First-principles data

With r2SCAN meta-GGA, we obtain for Sc4As3S (Cmmm) (ε_biax = -1% in the (001) plane) a lowest optical phonon at the zone centre (negative if imaginary) of 118.1 cm⁻¹.
Calculations on ScAgCuIn (F-43m) with SevenNet-l3i5 (machine-learned potential) yield a lowest optical phonon at the zone centre (negative if imaginary) of 102.3 cm⁻¹.